## wurtzite BP, negative charge carriers (e⁻)
PBEsol on HSE06 bands results
drift mobility along the a axis at room temperature: 2900 cm² V⁻¹ s⁻¹
μ$_{drift}$ (∥ c, 300 K): 5100 cm² V⁻¹ s⁻¹